First-principles data

M'-LuTaO4 (P2/c, no. 13) (at 600 K) was studied in r2SCAN, where its force from third-order IFCs as % of that from second-order IFCs at classical thermal displacements equals 20, its percentage contribution of four-phonon processes to the scattering of heat-carrying phonons equals 13 and its off-diagonal contribution to lattice thermal conductivity in percent equals 20. IrBiP (P21/c) (at 600 K) was studied in r2SCAN, where its force from third-order IFCs as % of that from second-order IFCs at classical thermal displacements equals 19, its percentage contribution of four-phonon processes to the scattering of heat-carrying phonons equals 7 and its off-diagonal contribution to lattice thermal conductivity in percent equals 1. Within r²SCAN+rVV10, BaIn2As2 (P2/m) (at 300 K) is found to have a force from third-order IFCs as % of that from second-order IFCs at classical thermal displacements of 20, a percentage contribution of four-phonon processes to the scattering of heat-carrying phonons of 7 and an off-diagonal contribution to lattice thermal conductivity in percent of 5. Within r2SCAN, TiRhAs (F-43m) (at 300 K) is found to have a force from third-order IFCs as % of that from second-order IFCs at classical thermal displacements of 14, a percentage contribution of four-phonon processes to the scattering of heat-carrying phonons of 4 and an off-diagonal contribution to lattice thermal conductivity in percent of 1. AsP3 (Pm, no. 6) (at 600 K) was studied in r²SCAN+rVV10, where its force from third-order IFCs as % of that from second-order IFCs at classical thermal displacements equals 23, its percentage contribution of four-phonon processes to the scattering of heat-carrying phonons equals 11 and its off-diagonal contribution to lattice thermal conductivity in percent equals 4. Within r2SCAN, DyWB4 (Pbam, no. 55) (at 600 K) is found to have a force from third-order IFCs as % of that from second-order IFCs at classical thermal displacements of 16, a percentage contribution of four-phonon processes to the scattering of heat-carrying phonons of 4 and an off-diagonal contribution to lattice thermal conductivity in percent of 3. Within r²SCAN+U, GaAlCr2O6 (R3, no. 146) (at 300 K) is found to have a force from third-order IFCs as % of that from second-order IFCs at classical thermal displacements of 12, a percentage contribution of four-phonon processes to the scattering of heat-carrying phonons of 3 and an off-diagonal contribution to lattice thermal conductivity in percent of 1. ordered BaTe0.75Se0.25 (Pmmm, no. 47) (at 600 K) was studied in r²SCAN+rVV10, where its force from third-order IFCs as % of that from second-order IFCs at classical thermal displacements equals 29, its percentage contribution of four-phonon processes to the scattering of heat-carrying phonons equals 23 and its off-diagonal contribution to lattice thermal conductivity in percent equals 10.